r2SCAN gives Cr4AlGeC2 (P-6m2) a maximum magnetic moment on an individual atom of 1.46 μB, a saturation magnetic polarisation J$_s$ of 0.00 T, a spin polarization ratio at the Fermi energy (absolute value) of 0.00 % and an E(lowest non-FM order) − E(FM) of -53 meV per magnetic atom.
r2SCAN predicts that tetragonal Ta$_2$WRh (#123) has a C$_{11}$ of 374 GPa, a C$_{12}$ of 220 GPa, a C$_{13}$ of 177 GPa, a C$_{33}$ of 400 GPa, a C$_{44}$ of 80.2 GPa and a C$_{66}$ of 75.4 GPa.
r2SCAN+rVV10 gives cubic PtP$_2$(110) on tetragonal CuInS$_2$(110) an interface separation energy of 1.46 J/m², a closest atomic contact across the interface of 2.25 Å and an interface dipole potential of -0.0221 eV.
r2SCAN predicts that tetragonal La$_2$Pd$_4$GeAs$_3$ (#115) has a density of electronic states at ε$_F$ of 0.38 per eV per atom.
r2SCAN+rVV10 gives trigonal RbAgAl$_2$Cl$_8$ (#147) a volume per atom of 26.3 Å^3/atom.
r2SCAN with HSE06 band edges gives F on O's site in Sr3GeO5 (P4/ncc) (site 4c at 0.25 0.25 0.21, in the growth that favours it most) a formation energy with the Fermi level at midgap of -0.59 eV.
r2SCAN + SOC predicts that hole-type charge carriers in orthorhombic YNbRh$_2$Sb$_2$ (#31) (remark: The undoped crystal's own electrons and holes change the coefficient by 10 μV/K or more up to 10¹⁸ per cm³ at 600 K and up to 10¹⁹ at 900 K, and the second set's often at heavier doping and lower temperature too. Those values hang on the gap, and on giving electrons and holes the same relaxation time. HSE06 gives these bands a gap of 1.07 eV) has a thermopower at 600 K for a doping level of 1e+18 cm⁻³ of 590 μV K⁻¹, a thermopower at 600 K for a doping level of 1e+19 cm⁻³ of 408 μV K⁻¹, a thermopower at 600 K for a doping level of 1e+20 cm⁻³ of 219 μV K⁻¹ and a thermopower at 600 K for a doping level of 1e+21 cm⁻³ of 106 μV K⁻¹.
r2SCAN + SOC predicts that orthorhombic CdBeTe$_2$ (#26) has a spin splitting of the valence band of 0.00 meV, a valence-band spin-splitting constant of 0.30 eV Å, a spin splitting Δ$_{CB}$ of 0.00 meV and a conduction-band spin-splitting constant α of 0.16 eV Å.
r2SCAN predicts that rhombohedral Gd$_4$Si$_3$S$_{12}$ (#161) (evaluated at temperature T = 600 K) has a κ$_L$ ∥ a (within one 100 nm grain) of 0.37 W/(m K), a lattice thermal conductivity along the b axis within a single 100 nm grain of 0.37 W/(m K) and a κ$_L$ along c in a single 100 nm grain of 0.52 W/(m K).
r2SCAN predicts that tetragonal Ba$_2$ScO$_3$F (#129) has a hydrostatic pressure coefficient of the energy gap of 3.7 meV/GPa, a calculated volume deformation potential of the band gap a$_V$ of -0.34 eV, a calculated V(∂E$_g$^dir/∂V) of 0.34 eV and a B of 91.3 GPa.
r2SCAN gives tetragonal KLiPa$_2$S$_5$ (#140) a n(K 3p) per atom summed over filled states of 6.0, a K 3p-band center vs. VBM (occupied states) of -14.76 eV, a n(Pa 6d) per atom summed over filled states of 2.5, a n(Pa 5f) per atom summed over filled states of 1.7, a Pa 5f-band center vs. VBM (occupied states) of -1.87 eV and a n(S 3p) per atom summed over filled states of 4.6.
r2SCAN+rVV10 gives orthorhombic KNbO$_3$(010) on cubic SrTiO$_3$(100), coincidence cell 3 an interface separation energy of 1.07 J/m², a closest atomic contact across the interface of 2.01 Å and an interface dipole potential of -0.864 eV.
r2SCAN gives Ru2CuAl3 (Cmmm) a C$_{11}$ of 341 GPa, a C$_{12}$ of 93.6 GPa, a C$_{13}$ of 137 GPa, a C$_{22}$ of 310 GPa, a C$_{23}$ of 138 GPa and a C$_{33}$ of 328 GPa.
r2SCAN gives tetragonal ZrTi$_2$Si$_2$ (#127) (uniaxially strained by -2% along [001]) an average Poisson strain of 0.481 %.
r2SCAN+rVV10 gives tetragonal Cs$_3$Ge$_2$I$_7$ (#139) (remark: has imaginary modes) a largest imaginary phonon frequency of -62 cm⁻¹, a max. phonon frequency of 145 cm⁻¹ and a zone-center wavenumber ν$_{LO}$ of the highest longitudinal mode of 137 cm⁻¹.
LDA gives cubic Ba$_2$HfPtO$_6$ (#225) a Voigt-Reuss-Hill Poisson ratio ν$_{VRH}$ of 0.267, a longitudinal sound speed in the polycrystalline material of 6.022 km s⁻¹, a speed of sound (shear waves, polycrystal) of 3.397 km s⁻¹ and a Debye temperature from elastic wave velocities of 477.9 K.
r2SCAN predicts that monoclinic RbAgSnBi$_2$ (#12) has a net magnetization of 0.00 μ_B/atom.
r2SCAN+rVV10 predicts that orthorhombic BaPdSb$_2$ (#63) has a 450 nm reflectance of 39 %, a 550 nm reflectance of 43 %, a 633 nm reflectance of 51 % and a 650 nm reflectance of 52 %.
r2SCAN+rVV10 predicts that Pnma YF3(010) on Cmce Ba5Sb4(201) has an interface separation energy of 0.734 J/m², a closest atomic contact across the interface of 2.48 Å and an interface dipole potential of 0.685 eV.
r2SCAN+rVV10 predicts that monoclinic ordered Sr$_{0.5}$Ca$_{0.5}$SnTe$_2$ (#10) has a mean on-site interatomic force constant (IFC) for Sr of 70 N/m, a mean on-site interatomic force constant (IFC) for Ca of 53 N/m, a mean on-site interatomic force constant (IFC) for Sn of 42 N/m and a mean on-site interatomic force constant (IFC) for Te of 60 N/m.
HSE06 + SOC gives hole-type charge carriers in rhombohedral ordered Bi$_2$Te$_{1.5}$S$_{1.5}$ (#160) a thermopower at 900 K for a doping level of 1e+20 cm⁻³ of 117 μV K⁻¹ and a thermopower at 900 K for a doping level of 1e+21 cm⁻³ of 116 μV K⁻¹.
r2SCAN+rVV10 with HSE06 band edges gives Ce on In's site in InAlAs2 (R3m) a number of unpaired spins in charge state 0 of 1.
MACE-MPA-0 (machine-learned potential) predicts that tetragonal Sc$_2$HfCu (#123) (uniaxially strained by +0.5% along [001]) has a volume per atom of 20.0 Å^3/atom.
r2SCAN predicts that rhombohedral Hf$_2$V$_3$Mn (#166) has an avg. spin mag. moment per V (own + induced) of 1.04 μB and an avg. spin mag. moment per Mn (own + induced) of 1.49 μB.